DFT results

Crystal & Space group & Case & Method & Formation energy [eV/atom] \\
\hline
ScCuAl$_{5}$ & No. 123 & - & DFT-r2SCAN & -0.31 \\
CsLiMgH4 & Pm & - & DFT-r2SCAN & -0.35 \\
Ga2TaO3 & P4/nmm & - & DFT-r2SCAN & -1.82 \\
Cs2SrH2F2 & I4/mmm & - & r2SCAN+rVV10 & -1.94 \\
Cs$_{2}$Ba$_{2}$(CO$_{3}$)$_{3}$ & No. 199 & - & DFT-r2SCAN & -2.24 \\
LaRhO$_{3}$ & No. 62 & - & r2SCAN+rVV10 & -2.45 \\
SrYIr4 & F-43m & - & DFT-PBEsol & -0.49 \\
ordered Si$_{2.5}$Ge$_{0.5}$C$_{2}$ & No. 119 & - & DFT-PBEsol & -0.01 \\
CeRhAs & No. 62 & - & HSEsol & -1.35 \\
CaMgIn & No. 129 & - & DFT-r2SCAN & -0.41 \\
Tl$_{2}$PuS$_{3}$ & No. 11 & - & r2SCAN+rVV10 & -1.14 \\
Ti$_{3}$N & No. 180 & - & DFT-r2SCAN & -1.02 \\
Zr3Co3Zn2Hg & Amm2 & Pm order with 50% unlike pairs & MACE-MPA-0 (machine-learned potential) & -0.27 \\
Mg$_{2}$Pt$_{5}$In & No. 55 & - & DFT-r2SCAN & -0.73 \\
Zr$_{4}$V$_{5}$Mo$_{3}$ & No. 187 & - & DFT-PBEsol & -0.05 \\
Li$_{3}$InSc$_{8}$Ni$_{4}$ & No. 139 & - & DFT-r2SCAN & -0.30 \\